First-principles data

With r2SCAN, we obtain for Ga₄Pu [Imma] a magnetic moment per atom of 0.00 μB/atom. Calculations on Sc₃BiO₆ [Ia3̄] with HSE06 yield a magnetic moment per atom of 0.00 μB/atom. Calculations on CuY₂Mg [P4mm] (lattice fixed to that of MgY₂Ag) with AM05 yield a magnetic moment per atom of 0.01 μB/atom. With r2SCAN, we obtain for GdB₂C₂ [P4/mbm] a magnetic moment per atom of 0.00 μB/atom. With HISS, we obtain for Cu₅Pt₄Co₃ [P3m1] (-0.75% uniaxial strain parallel to [112̄0]) a magnetic moment per atom of 0.42 μB/atom. Calculations on InGdPo₂ [R3̄m] with r2SCAN+rVV10 yield a magnetic moment per atom of 0.00 μB/atom. Calculations on La₃SbN [R3̄m] with r2SCAN (remark: the magnetic order is undecided) yield a magnetic moment per atom of 0.07 μB/atom. Calculations on Ni14AlSi [P4/mmm] with r2SCAN yield a magnetic moment per atom of 0.49 μB/atom. Calculations on PdRhLa₃ [P2₁/c] with r2SCAN yield a magnetic moment per atom of 0.00 μB/atom. With r2SCAN+rVV10, we obtain for CrBa₂Se₃ [Pnma] a magnetic moment per atom of 0.67 μB/atom. Calculations on Fe2Co [P-3m1] with PBEsol+SOC yield a magnetic moment per atom of 2.29 μB/atom. With r2SCAN, we obtain for PbMgCa [Pnma] a magnetic moment per atom of 0.00 μB/atom. Calculations on FeNaF₄ [P2₁/c] with r2SCAN+U yield a magnetic moment per atom of 0.00 μB/atom. Calculations on NbNi8Pt3 [P3m1] with r2SCAN yield a magnetic moment per atom of 0.39 μB/atom. With r2SCAN, we obtain for Li4PaS4 [C2/m] a magnetic moment per atom of 0.00 μB/atom. Calculations on Mg₃B₇O₁₃S [I4̄c2] with r2SCAN yield a magnetic moment per atom of 0.04 μB/atom.